DFT results

With r2SCAN+rVV10, we obtain for Ca6PtBi2 intermetallic [P-62m] a principal component of the electric field gradient at the bismuth site of -2.73 ×10²¹ V/m², a (V_xx − V_yy)/V_zz at the Bi site of 0.00, an absolute value of eQV_zz/h at the bismuth nucleus of 27.9 MHz and a highest nuclear quadrupole resonance frequency of bismuth of 4.65 MHz.
Calculations on calcium tin selenide (Ca4SnSe5) [C2/m] with r2SCAN+rVV10 yield a shear modulus μ of 34.0 GPa, an E of 84.4 GPa, a Poisson's ratio of 0.24, a density of 4.27 g/cm3, a bulk modulus of 54.0 GPa and a universal elastic anisotropy index of 0.73.
Calculations on sodium manganese protactinium sulfide (NaMnPaS4) [Imma] with DFT (r2SCAN) yield a Mn 3d electron count per atom (filled states) of 5.3, a mean energy of the filled manganese 3d states measured from the valence band edge of -2.71 eV, a Pa 6d electron count per atom (filled states) of 2.7, a Pa 5f electron count per atom (filled states) of 1.7, a mean energy of the filled protactinium 5f states measured from the valence band edge of -1.88 eV and a S 3p electron count per atom (filled states) of 4.7.
With N12, we obtain for SrTeO4 [C2/c] a lowest ω_opt(Γ) (< 0 if imaginary) of 71.99 cm^-1, an orientationally averaged electronic relative permittivity ε_r,∞ of 3.605 and a directionally averaged long-wavelength refractive index of 1.899.